1. Sr3Lu4O9 (R3), at 300 K: r2SCAN frequency ω at which the normalized cumulative κL reaches 50% 50 cm^-1, frequency ω at which the normalized cumulative κL reaches 90% 114 cm^-1
2. Ga6AlAsSb6 (Imm2), +0.5% uniaxial deformation along [100]: PBEsol wavenumber of the lowest-lying optical phonon at the Brillouin zone centre (negative if imaginary) 38.25 cm^-1
3. ZrNbB4 (P6/mmm): r2SCAN formation energy -0.9 eV atom⁻¹
4. Y4NiPd (C2/c): r2SCAN absolute value of the nuclear quadrupole coupling constant of palladium 92.4 MHz, highest Pd NQR frequency 26.6 MHz
5. K2SrZn2Se3S (P1), P1 order with 41% unlike pairs: r2SCANh (remark: doubtful: it includes the strain energy of another functional's geometry) energy relative to the ordered Cm structure -5.103 meV/atom
6. Sr4Cu2O7 (P21/c): r2SCAN Fröhlich polaron constant α of conduction electrons 2.69, binding energy of the electron polaron 123 meV, electron polaron mass 5.8 m_0, Frohlich coupling strength for holes 1.84, binding energy E_pol of a hole polaron 86 meV, hole effective mass including the polaron correction 2.0 m_0
7. MgCu2SiS3Se (Cm), Te substituting for S (site 2 of 2), 1 in 12: PET-OMat-S (machine-learned potential) ΔE_sub 1.2 eV
8. Tl2CdUBr8 (P2/m): r2SCAN+U volume per atom 37 Å³ per atom
9. In3Au6Bi2Sb (Cm): r2SCAN (remark: doubtful) electronic DOS in a window of about ±0.4 eV centered on the Fermi energy 0.350 states/eV per atom
10. ScGaO3 (P6_3cm): r2SCAN (remark: without LO-TO splitting) ω_max(Γ) 718 cm^-1
11. La2NHTe (I-4m2), for T = 600 K: r2SCAN κ_lat 2.6 W m-1 K-1, monoisotopic lattice thermal conductivity 2.6 W m-1 K-1, lattice thermal conductivity at a crystallite size of 100 nm 2.1 W m-1 K-1, lattice thermal diffusivity 1.5 mm²/s, constant-volume heat capacity 1.72 MJ/(m³ K), heat-capacity-weighted anharmonic phonon linewidth as a percentage of frequency 4.0
12. IGZO (P2/m), F–W complex (F_i–W_In), atomically ordered alloy: PBE0 (remark: W_In(+3) may not be converged; F_i can rearrange into a lower defect) association energy (energy released on pairing) for W_In^{3+} + F_i^{-} -> (W_In-F_i)^{2+} 1.47 eV